DFT results

We ran r2SCAN meta-GGA on HfTiSi2O8 in I-4m2 (T = 600 K) and found that its lattice thermal conductivity within one 100 nm grain (a) is 4.3 W/(m K), its lattice thermal conductivity within one 100 nm grain (b) is 4.3 W/(m K) and its lattice thermal conductivity within one 100 nm grain (c) is 4.2 W/(m K).
When YPSe3S in P-1 (T = 600 K) is calculated with r2SCAN+rVV10, the lattice thermal conductivity within one 100 nm grain (a) is 1.1 W/(m K), the lattice thermal conductivity within one 100 nm grain (b) is 0.86 W/(m K) and the lattice thermal conductivity within one 100 nm grain (c) is 0.34 W/(m K).
We ran r2SCAN meta-GGA on Ca2AlGeP in P21/m (T = 300 K) and found that its lattice thermal conductivity within one 100 nm grain (a) is 1.3 W/(m K), its lattice thermal conductivity within one 100 nm grain (b) is 2.3 W/(m K) and its lattice thermal conductivity within one 100 nm grain (c) is 1.2 W/(m K).
We ran r2SCAN+U+rVV10 on CdI2-type TiCl2 in P-3m1 (T = 300 K) and found that its lattice thermal conductivity within one 100 nm grain (a) is 8.5 W/(m K), its lattice thermal conductivity within one 100 nm grain (b) is 8.5 W/(m K) and its lattice thermal conductivity within one 100 nm grain (c) is 0.96 W/(m K).
When AlGeTe in R-3m (T = 300 K) is calculated with r2SCAN+rVV10, the lattice thermal conductivity within one 100 nm grain (a) is 12 W/(m K), the lattice thermal conductivity within one 100 nm grain (b) is 12 W/(m K) and the lattice thermal conductivity within one 100 nm grain (c) is 0.82 W/(m K).
We ran r2SCAN meta-GGA on ZnTeO4 in C2/c (T = 300 K) and found that its lattice thermal conductivity within one 100 nm grain (a) is 4.7 W/(m K), its lattice thermal conductivity within one 100 nm grain (b) is 2.8 W/(m K) and its lattice thermal conductivity within one 100 nm grain (c) is 6.1 W/(m K).
We ran r2SCAN meta-GGA on CuMgAs2O7 in P21/c (T = 300 K) and found that its lattice thermal conductivity within one 100 nm grain (a) is 2.1 W/(m K), its lattice thermal conductivity within one 100 nm grain (b) is 2.1 W/(m K) and its lattice thermal conductivity within one 100 nm grain (c) is 2.0 W/(m K).
We ran r2SCAN meta-GGA on perovskite CuSeO3 in Pnma (T = 600 K) and found that its lattice thermal conductivity within one 100 nm grain (a) is 2.1 W/(m K), its lattice thermal conductivity within one 100 nm grain (b) is 3.1 W/(m K) and its lattice thermal conductivity within one 100 nm grain (c) is 1.8 W/(m K).
We ran r2SCAN+rVV10 on Sr2P2Se6 in P21/c (T = 600 K) and found that its lattice thermal conductivity within one 100 nm grain (a) is 0.61 W/(m K), its lattice thermal conductivity within one 100 nm grain (b) is 0.59 W/(m K) and its lattice thermal conductivity within one 100 nm grain (c) is 0.74 W/(m K).
When MgGa2SiAs4 in I-42m (at 600 K) is calculated with r2SCAN meta-GGA, the lattice thermal conductivity within one 100 nm grain (a) is 4.9 W/(m K), the lattice thermal conductivity within one 100 nm grain (b) is 4.9 W/(m K) and the lattice thermal conductivity within one 100 nm grain (c) is 4.4 W/(m K).
We ran r2SCAN meta-GGA on AgInW2O8 in P2/c (at 600 K) and found that its lattice thermal conductivity within one 100 nm grain (a) is 0.97 W/(m K), its lattice thermal conductivity within one 100 nm grain (b) is 1.2 W/(m K) and its lattice thermal conductivity within one 100 nm grain (c) is 1.9 W/(m K).
We ran r2SCAN meta-GGA on BaPt2S3 in P41212 (at 600 K) and found that its lattice thermal conductivity within one 100 nm grain (a) is 0.84 W/(m K), its lattice thermal conductivity within one 100 nm grain (b) is 0.84 W/(m K) and its lattice thermal conductivity within one 100 nm grain (c) is 0.67 W/(m K).
When Co2(AsO4)Cl in P21/m (T = 300 K) is calculated with r2SCAN+U, the lattice thermal conductivity within one 100 nm grain (a) is 3.1 W/(m K), the lattice thermal conductivity within one 100 nm grain (b) is 3.3 W/(m K) and the lattice thermal conductivity within one 100 nm grain (c) is 1.7 W/(m K).
We ran r2SCAN meta-GGA on KGa(SeO3)2 in Pnma (T = 600 K) and found that its lattice thermal conductivity within one 100 nm grain (a) is 0.97 W/(m K), its lattice thermal conductivity within one 100 nm grain (b) is 1.9 W/(m K) and its lattice thermal conductivity within one 100 nm grain (c) is 0.73 W/(m K).
When RbInP2O7 in P21/c (at 300 K) is calculated with r2SCAN meta-GGA, the lattice thermal conductivity within one 100 nm grain (b) is 0.75 W/(m K).
When FeSO3 in R-3 (T = 600 K) is calculated with r2SCAN+U, the lattice thermal conductivity within one 100 nm grain (a) is 1.3 W/(m K), the lattice thermal conductivity within one 100 nm grain (b) is 1.3 W/(m K) and the lattice thermal conductivity within one 100 nm grain (c) is 1.4 W/(m K).
We ran r2SCAN+rVV10 on BiSiSe3 in R-3 (T = 300 K) and found that its lattice thermal conductivity within one 100 nm grain (a) is 2.2 W/(m K), its lattice thermal conductivity within one 100 nm grain (b) is 2.2 W/(m K) and its lattice thermal conductivity within one 100 nm grain (c) is 0.50 W/(m K).
We ran r2SCAN+rVV10 on Mn3PSe8 in R-3m (T = 300 K) and found that its lattice thermal conductivity within one 100 nm grain (a) is 12 W/(m K), its lattice thermal conductivity within one 100 nm grain (b) is 12 W/(m K) and its lattice thermal conductivity within one 100 nm grain (c) is 0.91 W/(m K).
When Sr4Mn3O8Cl2 in I4/mmm (T = 300 K) is calculated with r2SCAN+U+rVV10, the lattice thermal conductivity within one 100 nm grain (a) is 5.7 W/(m K), the lattice thermal conductivity within one 100 nm grain (b) is 5.7 W/(m K) and the lattice thermal conductivity within one 100 nm grain (c) is 1.3 W/(m K).
We ran r2SCAN meta-GGA on CaB4S7 in Pmn21 (T = 300 K) and found that its lattice thermal conductivity within one 100 nm grain (a) is 1.3 W/(m K), its lattice thermal conductivity within one 100 nm grain (b) is 2.4 W/(m K) and its lattice thermal conductivity within one 100 nm grain (c) is 3.1 W/(m K).
We ran r2SCAN meta-GGA on ScNbO4 in Pnc2 (at 300 K) and found that its lattice thermal conductivity within one 100 nm grain (a) is 5.9 W/(m K), its lattice thermal conductivity within one 100 nm grain (b) is 5.6 W/(m K) and its lattice thermal conductivity within one 100 nm grain (c) is 4.4 W/(m K).
We ran r2SCAN meta-GGA on CdZnO2 in Pna21 (T = 300 K) and found that its lattice thermal conductivity within one 100 nm grain (a) is 4.8 W/(m K), its lattice thermal conductivity within one 100 nm grain (b) is 5.0 W/(m K) and its lattice thermal conductivity within one 100 nm grain (c) is 6.0 W/(m K).
When Sr2PbF6 in Immm (T = 300 K) is calculated with r2SCAN meta-GGA, the lattice thermal conductivity within one 100 nm grain (a) is 2.5 W/(m K), the lattice thermal conductivity within one 100 nm grain (b) is 1.8 W/(m K) and the lattice thermal conductivity within one 100 nm grain (c) is 1.7 W/(m K).
When Sr6N2Te3 in I4/mmm (T = 600 K) is calculated with r2SCAN+rVV10, the lattice thermal conductivity within one 100 nm grain (a) is 1.2 W/(m K), the lattice thermal conductivity within one 100 nm grain (b) is 1.2 W/(m K) and the lattice thermal conductivity within one 100 nm grain (c) is 0.55 W/(m K).
When AgNiF6 in P21/c (T = 300 K) is calculated with r2SCAN+U, the lattice thermal conductivity within one 100 nm grain (a) is 5.3 W/(m K), the lattice thermal conductivity within one 100 nm grain (b) is 5.9 W/(m K) and the lattice thermal conductivity within one 100 nm grain (c) is 5.1 W/(m K).
When C6H6NO8PrS in P-1 (T = 300 K) is calculated with r2SCAN+rVV10, the lattice thermal conductivity within one 100 nm grain (a) is 1.6 W/(m K), the lattice thermal conductivity within one 100 nm grain (b) is 1.6 W/(m K) and the lattice thermal conductivity within one 100 nm grain (c) is 1.4 W/(m K).
When HgZnTe2 in P-4m2 (T = 300 K) is calculated with r2SCAN+rVV10, the lattice thermal conductivity within one 100 nm grain (a) is 1.3 W/(m K), the lattice thermal conductivity within one 100 nm grain (b) is 1.3 W/(m K) and the lattice thermal conductivity within one 100 nm grain (c) is 0.75 W/(m K).
We ran r2SCAN+U on h-LiMnBO3 (T = 300 K) and found that its lattice thermal conductivity within one 100 nm grain (a) is 3.9 W/(m K), its lattice thermal conductivity within one 100 nm grain (b) is 3.9 W/(m K) and its lattice thermal conductivity within one 100 nm grain (c) is 13 W/(m K).
We ran r2SCAN meta-GGA on Sr9Cu2Zn4O14 in C2/m (at 600 K) and found that its lattice thermal conductivity within one 100 nm grain (a) is 1.4 W/(m K), its lattice thermal conductivity within one 100 nm grain (b) is 2.1 W/(m K) and its lattice thermal conductivity within one 100 nm grain (c) is 1.3 W/(m K).
We ran r2SCAN+U on Ca2AlCrO5 in Ima2 (T = 300 K) and found that its lattice thermal conductivity within one 100 nm grain (a) is 3.5 W/(m K), its lattice thermal conductivity within one 100 nm grain (b) is 4.0 W/(m K) and its lattice thermal conductivity within one 100 nm grain (c) is 4.3 W/(m K).
When orthorhombic BaNb2O6 in C2221 (T = 300 K) is calculated with r2SCAN meta-GGA, the lattice thermal conductivity within one 100 nm grain (a) is 2.0 W/(m K), the lattice thermal conductivity within one 100 nm grain (b) is 1.6 W/(m K) and the lattice thermal conductivity within one 100 nm grain (c) is 1.5 W/(m K).
When CaMnRuO6 in P312 (at 300 K) is calculated with r2SCAN+U (remark: metallic, and in good metals electrons carry most of the heat; the lattice part leaves out scattering by electrons, so may be too high), the lattice thermal conductivity within one 100 nm grain (a) is 4.7 W/(m K), the lattice thermal conductivity within one 100 nm grain (b) is 4.7 W/(m K) and the lattice thermal conductivity within one 100 nm grain (c) is 2.3 W/(m K).